hexagonal Dy3FeGaSe7 (#173); r²SCAN (remark: 4f levels left out); computed band gap: 0.72 eV
cubic NaBi2Sb3O11 (#201); HSE; computed band gap: 4.23 eV